DFT results

[HSE06] Ba2OBr2 in Ibam: computed band gap = 4.42 eV
[HSE06] RbCsCO₃ in C2/c, No. 15: computed least direct gap = 5.52 eV, computed band gap with spin-orbit coupling = 5.53 eV
[r²SCAN+rVV10] hafnium tin oxide (Hf₂SnO₆) in P2₁/c, No. 14: computed least direct gap = 4.23 eV
[r2SCAN] platinum silicide (PtSi) in P4/nmm, No. 129: shear modulus = 91.3 GPa, Young's modulus = 237 GPa, Poisson ratio = 0.30, density = 12.8 g/cm³, hydrostatic bulk modulus = 192 GPa, universal anisotropy index = 0.79 [measured: PtSi (MnP type, Pnma): density 12.394 g/cm³ (X-ray density)]
[r2SCAN] Hf₂₄C₈P₈H in Pmm2, No. 25, no spin: volume = 15.5 Å³ per atom
[PBEsol] TiFeSi in Pnma: net magnetic moment = 0.00 μB per atom
[r²SCAN+rVV10 with HSE06 band edges] Sc₄C₃(110) with a SmRh(110) overlayer (remark: this method failed a lab check: a barrier's change between two metals on one substrate; 4f levels left out): electron barrier = 1.11 eV, hole barrier = -0.14 eV
[r2SCAN] barium palladium oxide (Ba₆Pd₅O₁₅) in C2, No. 5: mean electron effective mass = 4.20 electron masses
[r2SCAN] bismuth scandium oxide (Bi₃ScO₆) in R3̄, No. 148: computed band gap = 2.80 eV
[r2SCAN] thallium gallium telluride (TlGaTe₂) in I4/mcm, No. 140: bulk modulus = 25 GPa
[r2SCAN] Sr-Sn compound Sr₂Sn in Pnma, No. 62: density = 4.25 g/cm³, energy above competing phases = -65 meV/atom, cohesive energy = 3.04 eV/atom [measured: density 4.29 g/cm³ (NiSiTi type, X-ray diffraction)]
[HSE06] Cu₆NdO₈Cl in Fm3̄m, No. 225 (remark: 4f levels left out): computed gap of one spin = 2.38 eV